LiBaScBr₆ in #163 was studied in DFT-HSE06, where its computed bandgap energy equals 4.74 eV.
As measured, unstrained AgGaS2 (phase not stated) has a band gap of 2.7 eV (single crystal, approximate). AgGaS2 in R3m (on the lattice of AgAlS2) was studied in DFT-PBEsol, where its computed bandgap energy equals 0.51 eV.
Zn₂SnS₄ in #111 was studied in DFT-HSE06, where its computed bandgap energy equals 2.28 eV.
Cs₂RbKF₄ in #10 was studied in DFT-HSE06, where its computed bandgap energy equals 7.48 eV.
Within r2SCAN+U, CrO(SO₄) in #19 is found to have a computed bandgap energy of 0.79 eV.
corundum-type Mg₄Ta₂O₉ was studied in DFT-HSE06, where its computed bandgap energy equals 5.98 eV.
Within DFT-r2SCAN, BaAuGe in #198 is found to have a computed bandgap energy of 0.00 eV.
Within DFT-HSE06, the (100) surface of TlHfSe2Cl in P21/m (8.2 Å film) is found to have a computed bandgap energy of 2.37 eV.
Rh₅InGa₄ in #123 was studied in DFT-r2SCAN, where its computed bandgap energy equals 0.00 eV.
Ba₈IrAu₂Zn in #10 was studied in DFT-r2SCAN, where its computed bandgap energy equals 0.00 eV.
CdLaZnIn₂ in #107 was studied in DFT-HSE06, where its computed bandgap energy equals 0.00 eV.
C18H10Ca2CuO14 in P-1 was studied in DFT-HSE06, where its computed bandgap energy equals 3.58 eV.
In the lab, Y3Sc2Al3O12 (Ia-3d) shows a band gap of 6.0 eV (garnet, 298 K). Y₃Sc₂Al₃O₁₂ (yttrium scandium aluminum garnet) in #230 (r2SCAN-optimized structure) was studied in DD-r2SCANH with spin-orbit coupling, where its computed bandgap energy equals 7.44 eV.
Within DFT-r2SCAN, Sr₂Pd₅Ga₄ in #69 is found to have a computed bandgap energy of 0.00 eV.
In experiments on YTaO4 (phase not stated) at ambient pressure, the optical gap is 5.1 eV (absorbance spectrum). Within GW (G0W0 from LDA), YTaO4 in P-4m2 (at 7.5 GPa) is found to have a computed bandgap energy of 3.91 eV.
Within DFT-HSE06, YPaS₃ in #62 is found to have a computed bandgap energy of 0.00 eV.
Within DFT-HSE06, Ag₂ZnPbS₄ in #82 is found to have a computed bandgap energy of 0.81 eV.
Within DFT-r2SCAN, Ni₂VGa in #123 is found to have a computed bandgap energy of 0.00 eV.
HfTiNbPd in P4mm was studied in DFT-HSE06, where its computed bandgap energy equals 0.00 eV.
Within DFT-HSE06, FrAsBrF3 in C2/m is found to have a computed bandgap energy of 5.00 eV.
Ba₂La₂O₅ in #12 was studied in DFT-HSE06, where its computed bandgap energy equals 4.23 eV.
Within r2SCAN+rVV10+SOC, BeZn₃Te₄ in #215 (+1.5% (001) biaxial strain) is found to have a computed bandgap energy of 1.87 eV.
In experiments on LuPO4 (I41/amd), the band gap is 8.27 eV (approximate value). zircon-type lutetium phosphate was studied in HSEsol, where its computed bandgap energy equals 8.07 eV.
Within DFT-HSE06, Mg₂CrTaN₄ in #10 is found to have a computed bandgap energy of 1.64 eV.